LDA predicts that Mo1 Se4 W1 [Pmn2_1] has a cell volume V of 237.2 Å³ and a number of atoms in the cell of 12.

PBEsol gives C2 Ge1 Si1 [P-4m2] a volume of the conventional unit cell of 44.37 Å³ and a number of atoms in the cell of 4.

PBEsol predicts that Zn4STe3 [R3m] has a unit cell volume (hexagonal axes) of 616.0 Å³, a number of formula units Z of 3 and a volume per atom of 25.67 Å³.

PBEsol predicts that rhabdophane-type NdPO4 has a unit cell volume of 273.3 Å³ and a number of formula units Z of 3.

SevenNet-0 (machine-learned potential) predicts that Ag5 V1 [P2/m] has a volume of the unit cell (Z = 1) of 104.5 Å³ and a volume per atom of 17.42 Å³.

SCAN predicts that rutile VO2 has a unit-cell volume of 58.50 Å³ and a number of atoms in the cell of 6.

r2SCAN+D3 predicts that Cs1 Se3 Y1 Zn1 [Cmcm] has a unit cell volume (Z = 4) of 712.8 Å³ and a volume per atom of 29.70 Å³.

r2SCAN predicts that Cu6 Ni1 Zn8 [P-3m1] has a conventional cell volume (Z = 1) of 186.2 Å³ and a volume per atom of 12.41 Å³.

PBE gives Hf1 Pt1 S2 Se2 [Imm2] a unit cell volume (24 atoms) of 554.4 Å³.

r2SCAN predicts that Mo1 Nb12 Sn3 [Pmmm] has a unit cell volume of 293.9 Å³ and a number of atoms in the cell of 16.

PBEsol gives Cs1 O6 Sb1 Te1 [P312] a conventional cell volume of 163.3 Å³ and a number of atoms in the cell of 9.

r2SCAN predicts that Pd1 Pt1 Sn2 Zr2 [P-4m2] has a unit cell volume of 129.2 Å³ and a number of formula units Z of 1.